Calculated properties

| Formula | Space group | Theory | Result |
|---|---|---|---|
| orthorhombic ordered Rb<sub>0.5</sub>K<sub>0.5</sub>O | Imm2 | r2SCAN | conventional cell volume (8 atoms) 165.2 Å³ |
| hexagonal ordered Zr<sub>0.25</sub>Ti<sub>0.75</sub> | P6<sub>3</sub>/mmc | r2SCAN | volume of the conventional unit cell 150.8 Å³; number of atoms in the cell 8 |
| Ta3NbAu6 | Amm2 | r2SCAN | cell volume 347.9 Å³; number of atoms in the cell 20 |
| tetragonal ordered Hf<sub>2</sub>In<sub>2.5</sub>Al<sub>0.5</sub> | P4/m | r2SCAN | unit-cell volume 209.6 Å³; number of atoms in the cell 10 |
| cubic CeRh<sub>3</sub> | Pm-3m | MACE-MPA-0 (a learned potential that was trained on PBE), at its own relaxed structure and not DFT's | volume of the unit cell 67.64 Å³; number of atoms in the cell 4; volume per atom 16.91 Å³ |
| orthorhombic Ga<sub>3</sub>La<sub>4</sub>Ni | Pmm2 | PET-OMat-S (machine-learned potential) | cell volume V 212.7 Å³; number of formula units Z 1 |
| Li2TaO2 | P-3m1 | PBEsol | unit cell volume (5 atoms) 44.81 Å³ |
| B2 HfRu | - | PET-OMATPES (a learned potential that was trained on r2SCAN), at its own relaxed structure and not DFT's | cell volume (Z = 1) 33.52 Å³; volume per atom 16.76 Å³ |